First-principles data

We ran GGA-PBEsol on C15 NaPt$_2$ in Fd-3m, No. 227 and found that its unit-cell volume is 418.3 Å³, its number of formula units Z is 8 and its volume per atom is 17.43 Å³.
When Hg$_2$PbSSe$_2$ in P3m1, No. 156 is calculated with HSE06, the volume of the unit cell (Z = 2) is 377.2 Å³.
We ran HSE06 on ScNi$_5$Al$_4$ in P4/mmm, No. 123 and found that its cell volume V is 125.0 Å³ and its number of formula units Z is 1.
When SrYMg$_4$Pt$_2$ in Amm2, No. 38 is calculated with HSE03, the volume of the unit cell is 370.7 Å³ and the number of formula units Z is 2.
When PrZnGa in P-6m2 is calculated with r²SCAN, the unit-cell volume (6 atoms) is 132.8 Å³.
When In$_3$Ga$_4$SbAs$_6$ in Cm, No. 8 is calculated with GFN1-xTB (tight binding), the unit cell volume (28 atoms) is 701.7 Å³.
We ran BLYP on YbAgGe in P-62m and found that its cell volume V (9 atoms) is 203.9 Å³ and its volume per atom is 22.66 Å³.
We ran PET-MAD-S 1.6 (machine-learned potential) on ordered In$_{0.5}$Al$_{0.5}$N in P3m1, No. 156 and found that its cell volume V (4 atoms) is 51.48 Å³.
We ran r2SCAN+rVV10 on ordered MoS$_{1.25}$Se$_{0.75}$ in Pm, No. 6 and found that its volume of the unit cell (12 atoms) is 233.6 Å³ and its volume per atom is 19.47 Å³.
We ran MACE-MPA-0+D3(BJ) (machine-learned potential) on YScH$_2$ClI$_3$ in P3m1, No. 156 and found that its volume of the unit cell (16 atoms) is 365.8 Å³.
When LaAsSe in C2/m, No. 12 is calculated with r2SCAN+rVV10, the cell volume V is 617.3 Å³ and the number of formula units Z is 8.
We ran AM05 on α-TeO2 in P41212 and found that its conventional cell volume is 178.5 Å³ and its number of formula units Z is 4.
We ran optB86b-vdW on alpha-ThSi2-type LaSi$_2$ and found that its unit cell volume (12 atoms) is 258.2 Å³.
When Ba2ZnWO6 in Fm-3m is calculated with HISS+SOC, the cell volume (40 atoms) is 528.6 Å³.
We ran HSE06 on CaFeBiHfO6 in R3 (remark: not the ground state) and found that its unit cell volume (hexagonal axes) is 399.9 Å³, its number of atoms in the cell is 30 and its volume per atom is 13.33 Å³.
When ordered Cd$_{0.25}$Zn$_{0.75}$Te in Pmm2, No. 25 is calculated with r²SCAN, the volume of the unit cell is 241.0 Å³, the number of atoms in the cell is 8 and the volume per atom is 30.13 Å³.
When BaMgAsBr in P4/nmm, No. 129 is calculated with LDA, the volume of the unit cell (Z = 2) is 218.6 Å³.
When CuIn$_2$S$_3$I in P1, No. 1 is calculated with HSE06, the unit-cell volume is 191.0 Å³ and the number of formula units Z is 1.
We ran LDA on TiSnS$_2$Se$_2$ in P2/m, No. 10 and found that its unit cell volume is 128.4 Å³ and its number of atoms in the cell is 6.
We ran r²SCAN on Ba$_2$Y$_2$S$_5$ in C2/m, No. 12 and found that its unit cell volume (36 atoms) is 1014 Å³.
When Mn5Si3-type Y$_5$Si$_3$ is calculated with GGA-PBE, the conventional cell volume (Z = 2) is 394.7 Å³.
When zinc blende GaP is calculated with PET-OMAD-S (machine-learned potential), the conventional cell volume is 160.8 Å³, the number of atoms in the cell is 8 and the volume per atom is 20.11 Å³.
We ran PBEsol+U on HgZn3Se4 in P3m1 and found that its unit cell volume (8 atoms) is 186.6 Å³.
When RuPdP in F-43m is calculated with MS0, the unit cell volume is 169.2 Å³ and the number of formula units Z is 4.